Simulation summary

DFT (r2SCAN) gives hexagonal Ca₂Mg₆Sn₃ in P6̄2m an imaginary part of the interband dielectric function at 3 eV of 17 and an imaginary part of the interband dielectric function at 5 eV of 3.9.

DFT (r2SCAN) gives monoclinic LiCdInO₃ in P2₁/m an energy above the convex hull of 52 meV atom⁻¹, an E_coh of 3.93 eV per atom and a density of 6.51 g/cm³.

r2SCAN+rVV10 predicts that tetragonal Be₂SiTe₄ in I4̄ (temperature: 300) has a LTC in the direction of easiest heat flow at room temperature from the phonon Boltzmann equation at the r2SCAN level of 12.18 W/mK, a directionally averaged lattice thermal conductivity κl at room temperature for a monoisotopic composition (Peierls–Boltzmann equation, r2SCAN) of 12.70 W/mK, a Γ_4ph/Γ_total of heat-carrying phonons at room temperature (r2SCAN, BTE) of 5.6 %, a phonon mean-free-path at a normalised accumulated thermal conductivity of 0.5 at room temperature (Peierls–Boltzmann equation, r²SCAN) of 70.8 nm, a lattice thermal conductivity κa at room temperature from r2SCAN BTE calculations of 12.18 W/mK and a b-axis κl at room temperature obtained by solving the BTE with the r²SCAN functional of 12.18 W/mK.

r2SCAN+SOC predicts that tetragonal Ni₁₂ZnIn₃ in P4/mmm has a magnetocrystalline anisotropy K of 0.087 MJ/m³, a MAE of 0.0089 meV per magnetic atom, an anisotropy field of 0.83 T, a hardness parameter κ of 1.26, an upper limit of the energy product of 14 kJ/m³ and a total spin magnetisation (μ₀M_spin) of 0.26 T.

DFT (r2SCAN) gives rhombohedral SrZnC₂O₆ in R3̄ ((101̄0) biaxial strain, ε = +0.75%) a cell volume per atom of 11.7 Å^3/atom.

DFT (r2SCAN) predicts that trigonal RbNaPbF₆ in P312 has an energy above the convex hull of 20 meV atom⁻¹, an E_coh of 3.69 eV per atom, a density of 4.06 g/cm³ and a formation energy with SOC of -2.555 eV per atom.

DFT (LDA) predicts that orthorhombic CaPbHf₂O₆ in Imm2 has an electron effective mass of 0.52 m₀.

DFT (r2SCAN) predicts that monoclinic Ca₃Mg₇Rh₄ in C2/m has an unscreened Drude plasma energy of 3.43 eV, a minimum principal-axis bare plasma energy ħω_p,min of 3.36 eV, an energy of the lowest plasmon mode of 9.91 eV, a plasmonic quality factor −ε1/ε2 at 633 nm of 0.59, an absorptance averaged over the solar spectrum in the opaque limit of 34 % and a fraction of daylight transmitted by a 10-nm-thick film of 30 %.